DFT (r2SCAN) gives Zr4C2O (C2/m) an E above hull of 55 meV/atom, an atomisation energy per atom of 7.26 eV atom⁻¹, a DOS(EF) of 0.35 per eV per atom, an unenhanced Sommerfeld coefficient γ of 5.81 mJ/(mol K²) and a calculated density of 6.61 g/cm³.

PBEsol+DMFT predicts that LaCuSe3 (R-3c, #167) has an electronic specific heat coefficient of 3.795 mJ/(mol K²).

PBEsol+DMFT gives ZrTaNbRu3 (P4mm, #99) an electronic specific heat coefficient of 14.790 mJ/(mol K²).

r²SCAN+rVV10 gives AgBiP2Se6 (R-3, #148) a constant-volume heat capacity at 50 K of 108 J/(mol K), a constant-volume heat capacity at 100 K of 169 J/(mol K), a constant-volume heat capacity at 200 K of 214 J/(mol K), a constant-volume heat capacity at 298 K of 231 J/(mol K), a constant-volume heat capacity at 600 K of 244 J/(mol K) and a constant-volume heat capacity at 1000 K of 247 J/(mol K).

harmonic phonons in HSE06 (with PBEsol+U's Born charges) gives SnV2O6 (P42/mnm) (element: O) an upper-to-lower edge frequency ratio of the lowest phonon band gap (HSE06, 1 if no gap) of 1, a HSE06 zero-point energy of 74.0 meV/atom, a phonon entropy at 298 K calculated with the HSE06 hybrid functional of 145.8 J/(mol K), an isochoric phonon heat capacity at 298 K (harmonic, HSE06 hybrid functional) of 163.8 J/(mol K), a centroid of the O partial phonon DOS (HSE06) of 464 cm⁻¹ and a HSE06 mean force constant of O of 233 N/m.

r²SCAN+rVV10 gives amorphous 40.2In2O3-34.6Ga2O3-12.1Al2O3-13.1ZnO (mol%) (remark: a learned potential made the glass) a vibrational entropy S_vib at 300 K of 2.43 k_B per atom and a zero-point vibrational energy (ZPVE) of 68.1 meV/atom.

PET-OMAD-S (machine-learned potential) gives RhCoAl2 (Fm-3m) a lowest ω_opt(Γ) (< 0 if imaginary) of 216.7 cm⁻¹, an average linear thermal expansion coefficient at 300 K of 9.655 ppm/K, a macroscopic Grüneisen parameter at 300 K of 1.814, a molar heat capacity at constant pressure and 300 K of 89.16 J/(mol K) and an entropy at 298.15 K of 94.12 J/(mol K).

DFT (r2SCAN) predicts that NiIrPt2 (R3m, #160) has an E above hull of 83 meV/atom, an atomisation energy per atom of 5.79 eV atom⁻¹, a DOS(EF) of 0.99 per eV per atom, an unenhanced Sommerfeld coefficient γ of 9.28 mJ/(mol K²), a calculated density of 18.93 g/cm³ and a formation enthalpy with spin-orbit coupling of -0.009 eV atom⁻¹.

PBEsol+DMFT gives ZrTaNb2N4 (Pmm2, #25) an electronic specific heat coefficient of 6.808 mJ/(mol K²).

PBEsol+DMFT at 600 K with a fixed double counting predicts that Ti2MoAu (Fm-3m, #225) (double counting: fixed, bands: pbesol, kelvin: 600) has a smaller of the magnetic-ion shares of the valence and conduction band edge states in DMFT, taken as 0 when no gap exists or a wide band sets it of 0.00 % and an electronic heat capacity coefficient by DMFT of 10.88 mJ/(mol K²).

PBEsol+DMFT gives Mo2PtCu (Pmm2, #25) an electronic specific heat coefficient of 6.428 mJ/(mol K²).

r²SCAN+rVV10 gives SrBi2Se4 (R-3m) a constant-volume heat capacity at 50 K of 86.8 J/(mol K), a constant-volume heat capacity at 100 K of 140.7 J/(mol K), a constant-volume heat capacity at 200 K of 165.2 J/(mol K), a constant-volume heat capacity at 298 K of 170.1 J/(mol K), a constant-volume heat capacity at 600 K of 173.6 J/(mol K) and a constant-volume heat capacity at 1000 K of 174.3 J/(mol K).

PBEsol+DMFT gives the (11-20) surface plane of RhNi2Te6 (P-31m, #162) (6.7 Å film) an electronic specific heat coefficient of 25.623 mJ/(mol K²).

PBEsol+DMFT predicts that MnFeAl (Fmm2, #42) has an electronic specific heat coefficient of 10.488 mJ/(mol K²).

r²SCAN+rVV10 gives V2S (P4/nmm, #129) an E above hull of 151 meV/atom, an atomisation energy per atom of 5.06 eV atom⁻¹, a DOS(EF) of 0.57 per eV per atom, an unenhanced Sommerfeld coefficient γ of 4.02 mJ/(mol K²) and a calculated density of 5.20 g/cm³.

DFT (r2SCAN) gives Y2RuIr (P4/mmm, #123) an E above hull of 39 meV/atom, an atomisation energy per atom of 6.02 eV atom⁻¹, a DOS(EF) of 0.43 per eV per atom, an unenhanced Sommerfeld coefficient γ of 4.08 mJ/(mol K²), a calculated density of 9.93 g/cm³ and a formation enthalpy with spin-orbit coupling of -0.593 eV atom⁻¹.

DFT (r2SCAN) gives antiperovskite Cr3GaN (Pm-3m) a lowest ω_opt(Γ) (< 0 if imaginary) of 94.66 cm⁻¹, an average linear thermal expansion coefficient at 300 K of 7.274 ppm/K, a macroscopic Grüneisen parameter at 300 K of 1.777, a molar heat capacity at constant pressure and 300 K of 107.20 J/(mol K) and an entropy at 298.15 K of 121.20 J/(mol K).

PBEsol+DMFT gives the (110) surface plane of RuIr5 (P4/mmm, #123) (3.8 Å film) an electronic specific heat coefficient of 25.338 mJ/(mol K²).

DFT (r2SCAN) gives SrRhGa3 (I4mm, #107) an E above hull of 63 meV/atom, an atomisation energy per atom of 3.74 eV atom⁻¹, a DOS(EF) of 0.53 per eV per atom, an unenhanced Sommerfeld coefficient γ of 6.25 mJ/(mol K²) and a calculated density of 6.58 g/cm³.

Measurements on VN (B1, Fm-3m) find a Sommerfeld coefficient of 8.6 mJ/(mol K²) (low-temperature specific heat). r²SCAN with the coupling to phonons predicts that WC-type vanadium(III) nitride has a linear specific heat coefficient γel (r2SCAN, incl. any SOC correction) of 0.45 mJ/(mol K²).

PBEsol+DMFT gives HfZrVSe6 (P312, #149) an electronic specific heat coefficient of 48.483 mJ/(mol K²).

DFT (r2SCAN) predicts that Sr3CaMg4 (P4/mmm) has an E above hull of 38 meV/atom, an atomisation energy per atom of 1.84 eV atom⁻¹, a DOS(EF) of 0.86 per eV per atom, an unenhanced Sommerfeld coefficient γ of 16.32 mJ/(mol K²) and a calculated density of 2.34 g/cm³.

PBEsol+DMFT gives WTiSi2C4 (P3m1) (P3m1 order with 30% unlike pairs) an electronic specific heat coefficient of 4.648 mJ/(mol K²).

In the lab, unstrained TiSi2 (face-centred orthorhombic, Fddd) shows a Sommerfeld coefficient of 3.36 mJ/(mol K²) (single crystal, low-temperature heat capacity). PBEsol+DMFT predicts that C54-titanium disilicide (TiSi2) (+1.2% uniaxial strain along [001]) has an electronic specific heat coefficient of 2.967 mJ/(mol K²).